r2SCAN predicts that bct silicon in I4/mmm, #139 has a unit cell volume (8 atoms) of 170.1 Å³ and a volume per atom of 21.26 Å³.
PET-OMAD-S (machine-learned potential) predicts that orthorhombic Zr3B4 in Immm, #71 has a conventional cell volume (14 atoms) of 165.1 Å³.
PBEsol predicts that triclinic SnPbSi4Ge6 in P1, #1 has a conventional cell volume of 286.6 Å³ and a number of formula units Z of 1.
r2SCAN+SOC gives orthorhombic yttrium diboride in Cmcm, #63 a cell volume of 168.2 Å³ and a number of atoms in the cell of 12.